Simulation summary

CoInNiSb [P2_1, no. 4]
functional: GGA-PBEsol
unit cell volume: 123.7 Å³
number of atoms in the cell: 8